{"compound": "Co₃Sn₂S₂", "space_group": "R-3m", "method": "SevenNet-0 (machine-learned potential)", "cell volume V (hexagonal axes) [Å³]": 331.8, "number of formula units Z": 3}
{"compound": "V₅MoGe₂", "space_group": "C2", "method": "r2SCAN", "cell volume V (32 atoms) [Å³]": 433.9, "volume per atom [Å³]": 13.56}